Computed values

With r²SCAN, we obtain for Cu₉O₁₀ (P2/m) a cell volume of 219.5 Å³, a number of atoms in the cell of 19 and a volume per atom of 11.55 Å³.
With LDA, we obtain for CrSCl (chromium thiochloride) (P3m1) a cell volume (3 atoms) of 53.94 Å³.
Calculations on Au₃AgZn₂ (P4/mmm) with AM05 yield a cell volume (6 atoms) of 95.62 Å³.
With PBEsol, we obtain for zinc-blende CdTe (F-43m) a cell volume (Z = 4) of 273.6 Å³.
With r²SCAN, we obtain for LaGdO₂ (I4₁/amd) a cell volume (Z = 4) of 252.6 Å³.
Calculations on Ag2SiTe3 (Imm2) with LDA yield a cell volume (12 atoms) of 349.7 Å³.
With r²SCAN, we obtain for RhSn (Pnma) a cell volume of 150.0 Å³, a number of formula units Z of 4 and a volume per atom of 18.75 Å³.
Calculations on CaMnFe₂O₆ (Amm2) with r2SCAN+U yield a cell volume of 502.0 Å³ and a number of atoms in the cell of 40.
Calculations on ordered BeS₀.₅Se₀.₅ (P4̄m2) with CHGNet 0.3.0 (machine-learned potential) yield a cell volume (4 atoms) of 63.81 Å³.
Calculations on K₂TiNbO₆ (Fm3̄m) with PBEsol yield a cell volume of 494.0 Å³ and a number of atoms in the cell of 40.
With PBEsol, we obtain for CuCdScS₃ (Cm) a cell volume (Z = 2) of 259.5 Å³.
Calculations on BaSrCa2P2O (I4mm) with PBEsol yield a cell volume (14 atoms) of 335.7 Å³ and a volume per atom of 23.98 Å³.